| Compound | Symmetry | System | Theory | Remark | Result |
|---|---|---|---|---|---|
| ordered Rb1.5Li0.5UTe3 | C2/m, no. 12 | - | r2SCAN+rVV10 | - | DOS at the Fermi level (SOC included) 0.40 per eV per atom |
| Yb<sub>2</sub>Ni<sub>7</sub> | R-3m, #166 | - | r2SCAN | - | ρλ product along the least favorable axis 16.4 ×10⁻¹⁶ Ω m²; charge-current spin polarization P<sub>j</sub> 53 % |
| Ti2ZnGa | P4/mmm | +2.4% biaxial strain in the (001) plane | rSCAN | - | volume per atom 15.5 Å³ per atom |
| TeSe<sub>3</sub>O<sub>9</sub> | Cc, #9 | p-type transport | HSE06 with spin–orbit coupling | The holes are so heavy that they may hop rather than move in bands, which the calculation assumes | thermopower at 900 K for a doping level of 1e+18 cm⁻³ 808 μV/K; thermopower at 900 K for a doping level of 1e+19 cm⁻³ 610 μV/K; thermopower at 900 K for a doping level of 1e+20 cm⁻³ 411 μV/K; thermopower at 900 K for a doping level of 1e+21 cm⁻³ 209 μV/K |
| (11-20)-oriented Gd<sub>3</sub>CdAlS<sub>7</sub> surface | P6<sub>3</sub>, #173 | outermost layer Gd, subsurface GdS<sub>3</sub>, S, Gd and S, from the bulk band edges | r2SCAN | - | surface electron affinity χ 2.32 eV |
| Lu<sub>2</sub>Te<sub>5</sub>O<sub>13</sub> | P-1, #2 | - | r2SCAN+rVV10 | - | d<sub>NN</sub>(Te–O) 1.87 Å; d<sub>NN</sub>(Lu–O) 2.15 Å |
| (1 0 0)-oriented PtAu<sub>2</sub>Sn<sub>4</sub> surface | C2/m, #12 | - | RPBE | - | surface energy σ 0.52 J/m2 |
| Ca<sub>3</sub>CuRhO<sub>6</sub> | C2/c, #15 | - | r2SCAN | - | B/G ratio 2.08; longitudinal wave speed c<sub>L</sub> 6.36 km/s; transverse speed of sound 3.44 km/s; average speed of sound 3.84 km/s; T<sub>Debye</sub> 499 K; κ<sub>ph</sub>,min 1.4 W/m-K |
| MgMnPt<sub>2</sub> | P4/mmm, #123 | - | r2SCAN | - | ε<sub>2</sub> at 0.5 eV excluding the intraband (Drude) term 51; ε<sub>2</sub> at 0.75 eV excluding the intraband (Drude) term 52; ε<sub>2</sub> at 1 eV excluding the intraband (Drude) term 43; ε<sub>2</sub> at 1.25 eV excluding the intraband (Drude) term 28; ε<sub>2</sub> at 1.5 eV excluding the intraband (Drude) term 22; ε<sub>2</sub> at 2 eV excluding the intraband (Drude) term 16 |
| C2/c BiVO<sub>4</sub>(010)/I4/mmm Ba<sub>2</sub>ZrS<sub>4</sub>(001) | - | - | r2SCAN+rVV10 | - | work of separation W<sub>sep</sub> 0.965 J/m2; smallest cross-interface atomic separation 2.74 Å; interface dipole (ID) 1.89 eV |
| Nb2Pd3Pt4 | C2/m | - | r2SCAN | - | spectral reflectance R(λ) at 450 nm 59 %; spectral reflectance R(λ) at 550 nm 57 %; spectral reflectance R(λ) at 633 nm 58 %; spectral reflectance R(λ) at 650 nm 58 % |
| Pb<sub>6</sub>S<sub>5</sub>Te | C2/m, #12 | - | r2SCAN | doubtful | electron band mass 0.17 m_e |